Zr-CHA (silica framework with 2 Ge); PBE-D3; CH3CN binding energy 105 kJ/mol; ρ 1.80 g/cm^3; diameter of the largest sphere that can pass through the pores 3.6 angstrom